Computed values

compound  symmetry  functional  remark  magnetic moment per formula unit [μB]
paramontroseite VO2  Pnma, orthorhombic  PBEsol  -  1.00
Cs2PdBiAs  P21/m, monoclinic  r2SCAN  -  0.00
KMnS2  I-4m2, tetragonal  PBEsol  not the ground state  4.0
Ba2LaMoO6  C2/m, monoclinic  r2SCAN+U  -  0.00
LuNiGe  Pnma, orthorhombic  r2SCAN  -  0.00
NaTlRuF6  F-43m, cubic  PBEsol  another spin order may be lower  2.00
BeBCN3  Cmc21, orthorhombic  r2SCAN  -  0.00
B3 ZnO  -  HSE06  -  0.00
GaCr3TiSe8  R3m  r2SCAN  -  0.00
LuY3W2O12  P2/c, monoclinic  r2SCANh  -  0.00
YSiBO5  P31  r2SCAN  -  0.00
Mo4N2H  I-4m2, tetragonal  r2SCAN  -  0.00